{"compound": "Ca2Sb2O7", "space_group": "Imma", "system": "Li on Ca's site, site 4a at 0 0 0", "method": "r²SCAN with HSE06 band edges", "remark": "further charges may be stable", "zero phonon line (electron capture at charge 0) [eV]": 2.56, "relaxation energy (electron capture at charge 0) [eV]": 1.32, "mean phonon energy (electron capture at charge 0) [meV]": 54, "lower bound on the Huang Rhys factor (electron capture at charge 0)": 24.4, "classical barrier to nonradiative capture (electron capture at charge 0) [eV]": 0.29, "emission peak if radiative (electron capture at charge 0) [eV]": 1.24}
{"compound": "Al2Se3S2", "space_group": "Cm", "system": "on the lattice of In2Se3S2", "method": "rev-vdW-DF2", "remark": "doubtful", "hole mass (harmonic mean over directions) [m_e]": 1.186}